Simulation summary

| Compound | Symmetry | Functional | Remark | Mixing energy relative to TaPd5 and HfPd5 in the Cmmm structure [meV/atom] |
|---|---|---|---|---|
| HfTaPd10 | C2/m | LDA (VWN) | doubtful: it includes the strain energy of another functional's geometry | -1.900 |